Computed values

Fr5CuO2Po (No. 123) / r2SCAN / volume: 41 Å³ per atom
molybdenite (moly disulfide) (No. 194), Bi_{S}, defect formation energy minimized over growth conditions / r²SCAN+rVV10 with HSE06 band edges / formation energy with Fermi level at valence band top (charge +1): 1.52 eV / formation energy with Fermi level at valence band top (charge 0): 1.26 eV / formation energy with Fermi level at valence band top (charge -1): 1.59 eV
CsCl-type DyAl / r2SCAN / electrons per atom (filled shells, Dy 5d): 2.3 / band centre from the Fermi level (filled shells, Dy 5d): -2.25 eV / electrons per atom (filled shells, Al 3p): 2.1 / band centre from the Fermi level (filled shells, Al 3p): -2.32 eV
SrZnAsH (No. 156) / MACE-MPA-0+D3(BJ) (machine-learned potential) / formation energy: -0.8 eV per atom
CuRuTa2 (No. 123) / vdW-DF-cx / density of states within about 0.4 eV of the Fermi level: 0.886 states/eV per atom
MgRh4Ga3 (No. 166) / r2SCAN / bulk modulus: 192 GPa
Li2In2TeS3 (C2) / r²SCAN+rVV10 / bulk modulus: 38 GPa
HfFe2Al (Fm-3m) / PBEsol / volume: 13 Å³ per atom
Al0.3125Ga0.6875Sb/AlSb on GaSb(001) / HSE06+SOC / electron barrier from the first layer into the second: 0.163 eV / hole barrier from the first layer into the second: 0.309 eV / calculated first layer's gap: 0.984 eV / calculated second layer's gap: 1.46 eV
IrBr2Cl (No. 12) / r²SCAN+rVV10 / mean Bader charge (Ir): 0.79 e / mean Bader charge (Br): -0.21 e / mean Bader charge (Cl): -0.38 e
SrCa5O6 (No. 12), Ca_{i}, defect formation energy minimized over growth conditions / r²SCAN with HSE06 band edges (remark: further charges may be stable) / formation energy with Fermi level at valence band top (charge 0): 8.54 eV
Hf4W2Al3C3 (C2/c) / r2SCAN / states at the Fermi level: 0.29 per eV per atom
Tl3BO3 (P63/m) / r²SCAN shifted to the HSE06 gap / refractive index at long wavelengths: 2.33 / electronic permittivity: 5.42 / refractive index at 589 nm: 2.55 / birefringence at long wavelengths: 0.058 / birefringence at 589 nm: 0.123 / onset of direct absorption at 1 per μm: 2.45 eV
Zr2W3N5 (No. 187) / HSE06 / calculated band gap: 0.0 eV
PdPtZn2 (No. 123) / r2SCAN / bulk modulus: 179 GPa
bismuth orthotantalate (No. 15) / r2SCAN / electron density of states mass: 2.6 m_e / effective density of conduction states at 300 K: 1e+20 per cm³ / distance to the next conduction band: 0.91 eV / hole mass: 1.2 m_e / hole density of states mass: 3.0 m_e / effective density of valence states at 300 K: 1.3e+20 per cm³
Na6TlBr8 (No. 225) / r²SCAN+rVV10 / nearest neighbours (Na–Br): 2.95 Å / nearest neighbours (Tl–Br): 2.98 Å
La2Fe25P12 (No. 55) / r2SCAN / mean Bader charge (La): 1.52 e / mean Bader charge (Fe): 0.33 e / mean Bader charge (P): -0.95 e
ZrSiTe (P4/nmm), holes / r²SCAN+SOC (remark: The undoped crystal's own electrons and holes change the coefficient by 10 μV/K or more up to 10²¹ per cm³ at 300 K, up to 10²¹ at 600 K and up to 10²¹ at 900 K, and the second set's often at heavier doping and lower temperature too. Those values, of which some even have their sign reversed, hang on the overlap, and on giving electrons and holes the same relaxation time. r2SCAN can close a real gap. HSE06 gives these bands no gap) / Seebeck coefficient at 600 K (doping 1e+20 per cm³): -9 μV/K
BaCa2(PO4)2 (No. 148) / r2SCAN / electrons per atom (filled shells, Ba 5p): 5.9 / band centre from the valence band top (filled shells, Ba 5p): -9.58 eV / electrons per atom (filled shells, P 3p): 1.0 / band centre from the valence band top (filled shells, P 3p): -4.67 eV / electrons per atom (filled shells, O 2p): 5.2 / band centre from the valence band top (filled shells, O 2p): -2.32 eV
La6TcO12 (No. 148) / r²SCAN shifted to the HSE06 gap / refractive index at 589 nm (across c): 2.25 / refractive index at 589 nm (along c): 2.19
Ti4GeTe8 (No. 160) / r²SCAN+rVV10 / volume: 28 Å³ per atom
V6MoFe (No. 65) / r2SCAN / nearest neighbours (V–Fe): 2.54 Å / nearest neighbours (V–V): 2.55 Å / nearest neighbours (V–Mo): 2.56 Å
HfZn5 (No. 65) / HSE12s / calculated band gap: 0.0 eV
Mg2ZrO4 (No. 95) / r2SCAN / calculated band gap: 5.2 eV
GaB2P3 (No. 44), (100) surface, 6.7 Å slab / r2SCAN / surface energy: 1.2 J/m²
PdSn4P2 (P2/m) / r²SCAN+rVV10 / calculated band gap with spin-orbit coupling: 0.00 eV
TiVSnC (No. 164) / r²SCAN+rVV10 / calculated band gap: 0.0 eV
CaWO4 (001)/Ge2Sb2Te5 (0001) junction / r²SCAN+rVV10 / work of separation: 0.283 J/m² / shortest distance across: 3.22 Å / interface dipole: 0.175 eV
RuRh2Al3 (No. 164), lattice parameters set to RuNi2Al3 values / HSE06 / calculated band gap: 0.0 eV
Na2PuSn3Se6 (No. 12) / r²SCAN+rVV10 / hole mass (at 15° from [101]): 0.51 m_e / hole mass (at 15° from [10−1]): 0.86 m_e / hole mass (along b): 3.3 m_e
interface of KxAg1−xNbO3 (x = 0.5) with AgNbO3, coherently strained to (001)-oriented SrTiO3 / a dielectric-dependent hybrid+SOC (remark: this method failed a lab check: barrier for electrons) / electron barrier from the first layer into the second: -0.017 eV